## orthorhombic BeSiN₂ (space group Pna2₁), Al substitutional on Be, in the growth that favours it most
r2SCAN with HSE06 band edges results
remark: further charges may be stable
formation energy with Fermi level at valence band top (charge +1): -2.88 eV
formation energy with Fermi level at valence band top (charge 0): 2.81 eV
formation energy with Fermi level at valence band top (charge -1): 8.46 eV

## HfTiSnO₆ (space group P4₂nm), at 600 K
DFT-r2SCAN results
cubic forces at classical thermal displacements percent of harmonic: 20
four phonon percent of heat carrying phonons scattering: 12
tunnelling percent of conductivity: 20